Calculated properties

Q: What does r2SCAN give for monoclinic Ag2 Cd1 S3 Se1 Si1 in Cm?
A: The Si–S nearest-neighbor distance is 2.14 Å, the Si–Se nearest-neighbor distance is 2.29 Å, the Ag–S nearest-neighbor distance is 2.53 Å and the Cd–S nearest-neighbor distance is 2.58 Å.

Q: What does r2SCAN give for cubic Nb1 Rh1 Ta2 in Fm-3m?
A: The Ta–Nb nearest-neighbor distance is 2.78 Å and the Ta–Rh nearest-neighbor distance is 2.78 Å.

Q: What does r2SCAN give for tetragonal B2 C1 Pt2 Sr1 in I4/mmm?
A: The B–C nearest-neighbor distance is 1.47 Å, the Pt–B nearest-neighbor distance is 2.28 Å and the Sr–C nearest-neighbor distance is 2.77 Å.

Q: What does r2SCAN give for monoclinic Cu2 Ni6 Pt1 in C2/m?
A: The dNN(Ni–Ni) is 2.41 Å, the Ni–Cu nearest-neighbor distance is 2.46 Å and the Ni–Pt nearest-neighbor distance is 2.53 Å.

Task: estimate the r2SCAN result for Hf3NiPt2GaAl2 in Amm2.
Answer: Ni–Al nearest-neighbor distance 2.45 Å, Ni–Ga nearest-neighbor distance 2.48 Å, Pt–Al nearest-neighbor distance 2.69 Å and Hf–Pt nearest-neighbor distance 2.76 Å

Task: estimate the r2SCAN result for monoclinic Ce1 Cu1 Np1 S4 in P21/m.
Answer: Cu–S nearest-neighbor distance 2.24 Å, Np–S nearest-neighbor distance 2.80 Å and Ce–S nearest-neighbor distance 2.82 Å

Q: What does r2SCAN give for triclinic In1 Sn5 in P-1?
A: The In–Sn nearest-neighbor distance is 3.01 Å and the dNN(Sn–Sn) is 3.01 Å.

Task: estimate the r2SCAN+rVV10 result for orthorhombic Ag1 Sb1 in Cmcm.
Answer: dNN(Ag–Ag) 2.93 Å and Ag–Sb nearest-neighbor distance 3.01 Å